First-principles data

Cs4La3PaS8 (R-3m)
functional: r2SCAN+rVV10
volume of the unit cell (hexagonal axes, 48 atoms): 1510 Å³